[r2SCAN meta-GGA] SrAgP (strontium silver phosphide) [P63/mmc], at 300 K: a-axis lattice thermal conductivity = 4.0 W m⁻¹ K⁻¹, κL,b = 4.0 W m⁻¹ K⁻¹, κL,c = 3.2 W m⁻¹ K⁻¹
[r2SCAN meta-GGA] ordered ZnGa0.25Al0.75 [R-3m]: mass per unit volume = 5.58 g/cm³, E_coh per atom = 2.39 eV/atom, density of states at the Fermi level = 0.294 per eV per atom
[HSE06+SOC] CaSnS2 (calcium tin sulfide) [P21/m]: thermoelectric power of the undoped crystal at 600 K = 142 uV/K, thermoelectric power of the undoped crystal at 900 K = 109 uV/K
[DFT (PBEsol)] intermetallic SrCaAu2Al2 [P-3m1], on the lattice of SrCaAu2Ga2: electronic DOS in a window of about ±0.2 eV centered on the Fermi energy = 0.636 states/eV per atom, ħω_p (directional average) = 4.754 eV, free-carrier plasma energy in the ab plane = 5.242 eV, bare c-axis plasma frequency ωp,c = 3.583 eV, mean ρ0 × λ over crystal directions = 13.14 10⁻¹⁶ Ω m², product of resistivity and electron mean free path in the ab plane = 11.14 10⁻¹⁶ Ω m²
[r2SCAN meta-GGA] breathing pyrochlore CuInCr4S8: C11 = 135 GPa, C12 = 70.2 GPa, C44 = 48.0 GPa
[r²SCAN+rVV10] In(OH)3 [R-3]: mass per unit volume = 4.40 g/cm³, energy relative to competing phases = -23 meV/atom, E_coh per atom = 4.01 eV/atom [observed: In(OH)3 (dzhalindite, Im-3): density = 4.45 g/cm³]
[PET-OMAD-S (machine-learned potential)] intermetallic Ti2RuZn [P4/mmm]: Hill shear modulus = 73.40 GPa, aggregate Young's modulus Y (VRH) = 189.7 GPa, C11 = 260.9 GPa, C12 = 105.4 GPa, C13 = 112.3 GPa, C33 = 196.9 GPa
[r2SCAN meta-GGA] Zr5SnSb2 (zirconium tin antimonide) [I4/mcm]: formation energy = -0.73 eV/atom
[HSE06 hybrid DFT] K2LiVAs2 (potassium lithium vanadium arsenide) [Ibam]: computed band gap Eg = 0.73 eV
[r2SCAN meta-GGA] BiCu6O8 (bismuth copper oxide) [Fm-3m]: net spin moment = 0.00 μ_B/atom
[r2SCAN meta-GGA] Ta2MoN3 (tantalum molybdenum nitride) [P-62m], (11-20) surface: γ_surf = 2.30 J m-2
[r2SCAN meta-GGA] Li4CdN2 [R-3m]: electron band mass = 0.61 m₀